{"formula": "BiTa7O19", "sg": "P-6c2", "case": "at 300 K", "xc": "r2SCAN meta-GGA", "lattice thermal conductivity along the a axis [W/mK]": 1.3, "lattice thermal conductivity along [010] [W/mK]": 1.3}
{"formula": "Ag2Ni(BO3)2", "sg": "C2/m", "xc": "r2SCAN+U shifted to the HSE06 gap", "computed optical absorption onset relative to E_g [eV]": 0.34, "photon energy at which the direct absorption coefficient reaches 10 μm⁻¹ [eV]": 1.69, "ideal solar conversion efficiency of a 0.5 micron thick PV cell without phonon-assisted absorption [%]": 23.3}
{"formula": "hafnium cobalt phosphide HfCoP", "sg": "Pnma", "case": "holes", "xc": "HSE06 + spin-orbit coupling", "S (600 K, doping 1e+18 cm⁻³) [μV K⁻¹]": -35, "S (600 K, doping 1e+19 cm⁻³) [μV K⁻¹]": -34, "S (600 K, doping 1e+20 cm⁻³) [μV K⁻¹]": -22, "S (600 K, doping 1e+21 cm⁻³) [μV K⁻¹]": 64}
{"formula": "Rh2GaAl8 intermetallic", "sg": "C2/m", "xc": "r2SCAN meta-GGA", "atomic volume [A^3/atom]": 15.4}
{"formula": "strontium lanthanum iridium oxide SrLaIrO6", "sg": "P-31c", "xc": "r2SCAN meta-GGA", "mean Bader charge on strontium atoms [e]": 1.67, "mean Bader charge on lanthanum atoms [e]": 2.18, "mean Bader charge on iridium atoms [e]": 2.42, "mean Bader charge on oxygen atoms [e]": -1.05}
{"formula": "RbNdMo2O8", "sg": "Pbcn", "case": "Nd vacancy, in the growth that favours it most", "xc": "r2SCAN with HSE06 band edges", "remark": "further charges may be stable", "E_f(q = +1, E_F = E_VBM) [eV]": 4.29, "E_f(q = 0, E_F = E_VBM) [eV]": 5.12, "E_f(q = -1, E_F = E_VBM) [eV]": 7.35, "E_f(q = -2, E_F = E_VBM) [eV]": 9.86, "E_f(q = -3, E_F = E_VBM) [eV]": 12.40}
{"formula": "manganese titanium fluoride Mn2TiF8", "sg": "C2/m", "xc": "r2SCAN + spin-orbit coupling", "magnetocrystalline anisotropy K [MJ/m³]": 0.13, "magnetocrystalline anisotropy energy [meV per magnetic atom]": 0.054}
{"formula": "γ-GeSe4Sr2", "case": "F on the Se site, site 4b at 0.25 0.08 0.81", "xc": "r2SCAN+rVV10 with HSE06 band edges", "remark": "further charges may be stable", "ZPL for capture of a valence-band hole (initial charge state -1) [eV]": 1.61, "relaxation energy for hole capture in charge state -1 [eV]": 0.78, "mean energy of the phonons coupled to hole capture by a centre of charge -1 [meV]": 21, "lower-bound Huang-Rhys factor for capture of a hole by the defect with charge -1": 37.9, "classical energy barrier for hole capture by multiphonon emission at charge -1 [eV]": 0.22, "photoluminescence peak energy for radiative recombination of a valence-band hole with the defect in charge state -1 [eV]": 0.83}
{"formula": "NaOH·H2O", "sg": "Pbca", "xc": "r2SCAN+rVV10", "Na root mean square displacement (1D RMSD) at 298 K [Å]": 0.136, "O root mean square displacement (1D RMSD) at 298 K [Å]": 0.141, "H root mean square displacement (1D RMSD) at 298 K [Å]": 0.173}
{"formula": "stannite-type Cu2GeTe4Zn", "case": "+0.75% uniaxial strain along [100]", "xc": "PET-MAD-S 1.6 (machine-learned potential)", "strain energy [meV per atom]": 0.185, "axial stress under uniaxial loading (tensile positive) [GPa]": 0.297}
{"formula": "Na3OPS3", "sg": "Cmc2_1", "case": "electrons", "xc": "HSE06 + spin-orbit coupling", "S (300 K, doping 1e+18 cm⁻³) [μV K⁻¹]": -430, "S (300 K, doping 1e+19 cm⁻³) [μV K⁻¹]": -238, "S (300 K, doping 1e+20 cm⁻³) [μV K⁻¹]": -87, "S (300 K, doping 1e+21 cm⁻³) [μV K⁻¹]": -42}
{"formula": "Sr2CoFeO6", "sg": "I4/mmm", "xc": "r2SCAN+U", "magnetic moment at the Co site [Bohr magnetons]": 2.50, "magnetic moment at the Fe site [Bohr magnetons]": 3.28}
{"formula": "barium magnesium hydride Ba2MgH6", "sg": "P-3m1", "xc": "r2SCAN meta-GGA", "average volume of barium atoms by Bader partitioning [Å3]": 25.4, "average volume of magnesium atoms by Bader partitioning [Å3]": 5.8, "average volume of hydrogen atoms by Bader partitioning [Å3]": 11.7}
{"formula": "KS4SiY", "sg": "P2_1", "xc": "r2SCAN shifted to the HSE06 gap", "n_∞": 2.12, "ε_∞": 4.50, "589 nm refractive index": 2.20, "long-wavelength birefringence": 0.083, "birefringence at 589 nm": 0.098, "reciprocal dispersive power": 21}
{"formula": "barium indium oxide Ba3In4O9", "sg": "R3", "xc": "DFT (PBEsol)", "minimum optical phonon frequency ω_min at the Γ point (imaginary modes negative) [1/cm]": 26.44, "mean high-frequency relative permittivity": 4.823, "long-wavelength index of refraction (isotropic average)": 2.196, "refractive index difference n_e − n_o": 0.040}
{"formula": "CeGdI2Si2", "sg": "P3m1", "xc": "r2SCAN+rVV10", "Fermi-level DOS including spin-orbit effects [per eV per atom]": 0.39}
{"formula": "beta-O3Te", "case": "vacancy on the O sublattice", "xc": "r2SCAN with HSE06 band edges", "FWHM at 300 K of the luminescence from hole capture by a centre of charge +1 [eV]": 0.61}
{"formula": "GaAs (001)–NiSi interface", "xc": "r2SCAN with HSE06 band edges", "remark": "this method failed a lab check: a barrier's change between two contacts on one III–V crystal; this method failed a lab check: a barrier's change between two nitrides or other such compounds on Si or Ge", "n-SBH [eV]": 0.52, "p-SBH [eV]": 0.71}
{"formula": "strontium aluminum oxide SrAl2O4", "sg": "P2_1", "case": "(001) surface plane, Sr-terminated, with O beneath, from the bulk band edges", "xc": "r2SCAN meta-GGA", "valence band maximum below the vacuum level [eV]": 5.33}
{"formula": "Sr2In intermetallic", "sg": "I4/mmm", "xc": "r2SCAN meta-GGA", "phonon-induced electrical resistivity parallel to the basal plane at 300 K [μΩ-cm]": 36.78, "ρ_ph(300 K) along c [μΩ-cm]": 28.97, "λ": 0.420, "electronic mean free path at T = 300 K [nm]": 6.683}
{"formula": "Pd2ZnAl8 intermetallic", "sg": "C2/m", "xc": "r2SCAN meta-GGA", "shear modulus μ [GPa]": 58.0, "tensile modulus [GPa]": 148, "Poisson's ratio σ": 0.28, "theoretical density [g/cm3]": 4.73, "inverse volume compressibility [GPa]": 109, "A_U": 0.30}
{"formula": "rubidium protactinium fluoride Rb2PaF7", "sg": "C2/c", "case": "electrons", "xc": "r2SCAN + spin-orbit coupling", "remark": "The electrons are so heavy that they may hop rather than move in bands, which the calculation assumes", "S (600 K, doping 1e+18 cm⁻³) [μV K⁻¹]": -876, "S (600 K, doping 1e+19 cm⁻³) [μV K⁻¹]": -678, "S (600 K, doping 1e+20 cm⁻³) [μV K⁻¹]": -479, "S (600 K, doping 1e+21 cm⁻³) [μV K⁻¹]": -281}
{"formula": "Na6O8W", "sg": "P2_1/m", "xc": "r2SCAN meta-GGA", "magnetic moment [μ_B/atom]": 0.00}
{"formula": "zinc vanadium fluoride ZnVF5", "sg": "P2_1/c", "xc": "r2SCAN + spin-orbit coupling", "magnetocrystalline anisotropy K [MJ/m³]": 0.027, "magnetocrystalline anisotropy energy [meV per magnetic atom]": 0.015, "spin magnetisation [T]": 0.27}
{"formula": "AsO4Zr", "sg": "Cm", "xc": "r2SCAN meta-GGA", "mean force-constant self-term for Zr [N/m]": 369, "mean force-constant self-term for As [N/m]": 613, "mean force-constant self-term for O [N/m]": 255}
{"formula": "Ti2Ni intermetallic", "case": "(101) film, about 14 Å thick ({310} on the underlying cubic axes)", "xc": "r2SCAN meta-GGA", "DOS near E_F (about ±0.2 eV) [states/eV per atom]": 0.871}
{"formula": "calcium sulfide Ca4S3", "sg": "R-3m", "xc": "optB86b-vdW", "formation energy per atom [eV per atom]": -1.95}
{"formula": "potassium sodium iron hydride K2NaFeH6", "sg": "C2/c", "xc": "r2SCAN meta-GGA", "formation energy per atom [eV per atom]": -0.21}
{"formula": "calcium nickel phosphide Ca2Ni7P4", "sg": "Pmn2_1", "case": "(010) surface plane, no spin", "xc": "r2SCAN meta-GGA", "vacuum work function [eV]": 3.04}
{"formula": "AsBaS2", "sg": "P2_1/c", "xc": "r2SCAN + spin-orbit coupling", "Seebeck coefficient S of the undoped material at 900 K [μV K⁻¹]": -280}
{"formula": "Y5SbTe4", "sg": "I4/mmm", "xc": "r2SCAN+rVV10", "first-neighbor distance r(Y–Sb) [Å]": 2.95, "first-neighbor distance r(Y–Te) [Å]": 3.06}
{"formula": "BaNiIrO6", "sg": "P312", "xc": "r2SCAN+U and HSE06", "max. polar LO freq. [1/cm]": 681}